* MoNb8Ti2 (space group #12): r2SCAN bulk modulus B_0 168 GPa
* Fe2MnO6Ti (space group #33): r2SCAN+U bulk modulus B_0 119 GPa